DFT results

r2SCAN+U predicts that rhombohedral GdCrF₆ in R-3 has an E_hull of 60 meV/atom and a ρ of 4.41 g/cc.

DFT (LDA) predicts that a (0001) film of Fe2Co2Ge (about 12 Å thick (on the ordered crystal's own axes), with Ni for the outermost Fe) has an average DOS within approximately ±0.2 eV of the Fermi level of 0.989 states/eV per atom, a spin polarisation in the vicinity of the Fermi level of -42.61 % and a largest on-site spin moment of 2.280 Bohr magnetons.

DFT (r2SCAN) gives the (100) surface of In4GaAsSb4 in I-4m2 (4.5 Å film) a γ_surf of 0.4 J m-2.

r2SCAN+rVV10 gives a MgCu2-type ZrW₂ (100)/tetragonal TaAs (001) stack a shortest distance across the interface of 2.55 Å.